{"compound": "PdNi2Nb8Sb4", "space_group": "I-42m", "method": "r2SCAN meta-GGA", "volume of the conventional unit cell [Å³]": 543.0, "number of formula units Z": 2}
{"compound": "Hg2Cl", "space_group": "I4/mmm", "method": "r2SCAN+D3", "volume of the conventional unit cell (12 atoms) [Å³]": 325.1}